Computed values

trigonal MgZnSe$_2$ in P3m1
functional: r2SCAN meta-GGA
mean electron effective mass: 0.15 m_e

monoclinic CdZnTeSe in Cc
functional: r2SCAN+rVV10
mean electron effective mass: 0.11 m_e

monoclinic AgAuO$_2$ in C2/m
functional: r2SCAN+rVV10
mean electron effective mass: 1.20 m_e

orthorhombic Cs$_2$CuMnS$_4$ in Fddd
functional: r2SCAN+rVV10
mean electron effective mass: 1.30 m_e

rhombohedral MnTi(SO$_4$)$_3$ in R3c
functional: r2SCAN+U
mean electron effective mass: 6.20 m_e

triclinic C$_{10}$H$_{10}$CaO$_8$S$_2$ in P-1
functional: r2SCAN+rVV10
mean electron effective mass: 2.40 m_e

SnCdSeTe in P63mc, on the lattice of SnZnSeTe
functional: AK13
mean electron effective mass: 0.38 m_e

triclinic C$_{15}$H$_{16}$N$_2$ in P-1
functional: r2SCAN+rVV10
mean electron effective mass: 2.20 m_e